First-principles data

monoclinic CoAl2Si2 in C2/m, No. 12 | HSE | calculated band gap 0.00 eV
rhombohedral RbBrF6 in R-3m, No. 166 | GW (G0W0 from r2SCAN) | calculated band gap 7.46 eV
tetragonal LiZnAsS4 in I-4, No. 82 | HSE | calculated band gap 3.12 eV
rhombohedral Sc8C3OS3 in R-3m, No. 166 | r²SCAN | calculated band gap 0.00 eV
CdZnO2 in R-3m | HSE | calculated band gap 1.52 eV
orthorhombic InGa3PAs3 in Pmm2, No. 25 | vdW-DF3-opt1 (remark: doubtful: the gap is so narrow that the bands may be crossed or inverted) | calculated band gap 0.13 eV
rhombohedral SrBi2TiO6 in R3, No. 146, at 4 gigapascals | r2SCANh | calculated band gap 3.85 eV
Ta4Ga2N in Pbam, (010) surface, 14.7 Å film | HSE | calculated band gap 0.00 eV
tetragonal Mg4Sc6HfZr in I4/mmm, No. 139, +2% (001) biaxial strain, out-of-plane dimension fixed | rev-vdW-DF2 | calculated band gap 0.00 eV
monoclinic Na2Ge2O5 in C2/m, No. 12, cell parameters taken from Na2Ti2O5 | GGA-PBEsol (remark: doubtful: two programs disagree under PBEsol) | calculated band gap 0.98 eV
AgCuF6 in C2 | LDA | calculated band gap 0.00 eV
orthorhombic NaLa2PaN4 in Fmm2, No. 42 | HSE | calculated band gap 1.10 eV